Calculated properties

| compound | space group | case | method | remark | result |
|---|---|---|---|---|---|
| LuxBi1−xVO4 (x = 0.875) | I41/amd, no. 141 | random alloy | HSE06 hybrid DFT | - | calculated E_g 4.15 eV |
| barium hafnium titanium oxide (Ba4Hf3TiO12) | Amm2, no. 38 | - | r2SCAN meta-GGA | - | G 103 GPa; modulus of elasticity in tension 253 GPa; Poisson's ratio 0.23; ρ 7.72 g/cm3; bulk modulus 157 GPa; universal anisotropy index A^U 0.01 |
| chalcostibite CuSbS2 | Pnma | -2.4% biaxial strain in the (001) plane, other dimensions held | PET-OMat-S+D3(BJ) (machine-learned potential) | - | lowest zone-centre optic mode frequency (negative when imaginary) 22.01 cm^-1 |
| orthorhombic perovskite YGaO3 | - | Cr on the Ga site, Δμ at the growth limit of lowest defect ΔH_f | r2SCAN with HSE06 band edges | Its formation energy is below zero at every Fermi level, so either the crystal takes up this defect in bulk, or a competing phase that would limit it isn't listed | charge-state +3 formation energy (E_F at the VB maximum) -4.50 eV; charge-state +2 formation energy (E_F at the VB maximum) -3.60 eV; charge-state +1 formation energy (E_F at the VB maximum) -2.24 eV; charge-state 0 formation energy (E_F at the VB maximum) -0.18 eV; charge-state -1 formation energy (E_F at the VB maximum) 5.46 eV |
| indium gallium aluminum oxide (InGa2AlO6) | C2/c, no. 15 | - | HSE06 hybrid DFT | - | optical permittivity ε_opt 3.50; RI 1.87; n_max − n_min 0.048; sub-bandgap reflectance 0.092; electronic part of the polarisability (α_el) 11.9 Å³ per formula unit |
| MoCuAl2 intermetallic | P4/mmm, no. 123 | - | r2SCAN meta-GGA | - | electronic density of states near the Fermi level (within about 0.4 eV) 0.363 states/eV per atom; spin polarization around the Fermi energy 26.89 %; highest spin moment of any atom 0.567 μ_B |
| strontium calcium gallium oxide (SrCaGa4O8) | Imm2, no. 44 | - | r2SCAN, of the electrons alone, at long wavelengths | - | n_max − n_min 0.053; RI 1.812 |
| Ba5Bi6O18 | R3m | - | r2SCAN, from the optical spectrum | - | plasma frequency of the Drude term 2.48 eV |
| LuScCl4Br2 | C2 | - | rev-vdW-DF2 | - | isotropic shear modulus μ (Hill approximation) 8.02 GPa; Hill-averaged Young's modulus 20.64 GPa; maximum zone-centre phonon frequency ω_max of the modelled cell 301.5 cm^-1; energy of mixing ΔE_mix (reference states: ScCl2Br and LuCl2Br, both in space group C2/m) 1.502 meV/atom; polycrystalline Poisson's ratio ν (Hill average) 0.287 |
| Sc3Cu intermetallic | Cmcm, no. 63 | - | r2SCAN meta-GGA | - | V_zz(Cu) 5.25 ×10²¹ V/m²; copper electric field gradient (EFG) asymmetry parameter 0.15; Cu quadrupolar coupling magnitude 27.9 MHz; highest ν_NQR(Cu) 14.0 MHz |
| thallium neptunium fluoride (Tl4NpF10) | C2/m, no. 12 | - | r2SCAN meta-GGA | - | total DOS at the Fermi energy calculated with SOC 0.17 per eV per atom |
| La2AlSn intermetallic | P21/m, no. 11 | - | r2SCAN meta-GGA | - | C46 11.9 GPa |
| TmRh3C | Pm-3m | - | r2SCAN meta-GGA | - | mean Tm on-site force constant 127 N/m; mean Rh on-site force constant 142 N/m; mean C on-site force constant 177 N/m |
| Al1 As2 Ga1 In3 Sb3 | Cm, no. 8 | - | HSE06 hybrid DFT | - | hole effective mass (harmonic mean over directions) 0.092 m₀; energy of mixing ΔE_mix (reference states: Ga4AlAs2Sb3 and In4AlAs2Sb3, both in space group Cm) 2.479 meV/atom |
| WMn3Ni12 intermetallic | Im-3m, no. 229 | - | r2SCAN meta-GGA | - | calculated E_g 0.00 eV |
| crystalline TiZrN2/Al2O3 interface, with 2 O/nm² at the interface | - | - | r2SCAN meta-GGA | a learned potential made the glass | electrode work function (WF) after interface cleavage 4.645 eV; work of separation with slabs frozen at the interface geometry 3.265 J/m2 |
| sodium barium tantalum oxide (NaBa4Ta3O12) | Im-3m, no. 229 | - | HSE06+BSE | - | binding energy E_bind of the lowest momentum-direct exciton 0.777 eV; energy of the first bright exciton 4.162 eV; refractive index n at 589 nm with electron-hole interaction 2.203 |
| glassy Nb10.5Ti10.5Ta9O69.9 | - | - | r2SCAN+rVV10 | a learned potential made the glass | k_min(300 K) in the Cahill-Pohl model 0.89 W m⁻¹ K⁻¹; Cahill minimum lattice thermal conductivity κ_min at high temperature 0.98 W m⁻¹ K⁻¹; longitudinal acoustic (LA) sound velocity v_LA 4.74 km/s; shear sound velocity 2.59 km/s |
| strontium uranium nitride (SrUN2) | R-3m, no. 166 | - | r2SCAN meta-GGA | - | total DOS at the Fermi energy calculated with SOC 0.61 per eV per atom |
| A15 Ti3Ir | - | neutral Ir vacancy, Ir-rich regime | r2SCAN meta-GGA | - | E_f (unrelaxed) 5.49 eV; ΔM_tot 0.1 μ_B |
| tantalum aluminum germanide (TaAlGe) | F222, no. 22 | - | r2SCAN meta-GGA | - | calculated E_g (with SOC) 0.00 eV |
| YTh2 intermetallic | P6/mmm, no. 191 | (0001) slab | r2SCAN meta-GGA | - | specific surface energy 1.27 J/m2 |
| Sr2AlSnTe5 | Cmc21 | - | r2SCAN+rVV10 | - | partial DOS of Sr 4d states at E_F per eV and Sr atom 0.079; partial DOS of Al 3p states at E_F per eV and Al atom 0.053; partial DOS of Sn 5s states at E_F per eV and Sn atom 0.54; partial DOS of Sn 5p states at E_F per eV and Sn atom 0.13; partial DOS of Te 5s states at E_F per eV and Te atom 0.007; partial DOS of Te 5p states at E_F per eV and Te atom 0.31 |
| sodium indium tin oxide (NaInSnO4) | P4122, no. 91 | - | HSE06 hybrid DFT | - | calculated E_g 3.57 eV |
| Mn1 O8 S2 | C2/m, no. 12 | (110) slab, terminated by O over O and S | r2SCAN+U+rVV10 | - | specific surface energy 0.11 J/m2 |
| Cl2 Cu1 Li4 N1 | Immm, no. 71 | (010) slab, thickness t = 14.7 Å | r2SCAN meta-GGA | - | VBM depth below vacuum 1.61 eV |
| Br1 I2 In1 | P-1, no. 2 | under an applied pressure of 4 GPa | DFT-LDA | - | calculated direct band gap 0.885 eV |
| cerium iron indium sulfide (Ce3FeInS7) | P63, no. 173 | absolute temperature 300 K | r2SCAN meta-GGA | - | lattice heat conductivity 0.87 W m⁻¹ K⁻¹; κ_L (isotopically pure) 0.87 W m⁻¹ K⁻¹; lattice thermal conductivity at a grain size of 100 nm 0.74 W m⁻¹ K⁻¹; lattice thermal diffusivity 0.52 mm²/s; isochoric heat capacity Cv 1.67 MJ/(m³ K); specific-heat-weighted anharmonic phonon linewidth in percent of frequency 5.2 |
| Sc6Au2ON | Fm-3m | - | r2SCAN meta-GGA | metallic, and in good metals electrons carry most of the heat | K/G 1.71; compressional wave velocity 5.76 km/s; shear wave velocity 3.30 km/s; Debye-averaged speed of sound 3.67 km/s; θ_D 428 K; κ_ph,min 1.1 W m⁻¹ K⁻¹ |
| potassium vanadium oxide (K3VO4) | I-42m, no. 121 | - | r2SCAN meta-GGA | - | Fröhlich polaron coupling constant for holes 12.8; mean polar LO phonon energy 39 meV |
| Ba12 N1 P6 | R-3, no. 148 | - | HSE06 hybrid DFT | - | calculated E_g 0.00 eV |
| Ag1 In1 S4 Si1 | I-4, no. 82 | - | r2SCAN shifted to the HSE06 gap | - | ordinary refractive index at 589 nm 2.45; refractive index n in the crystallographic c direction at λ = 589 nm 2.40 |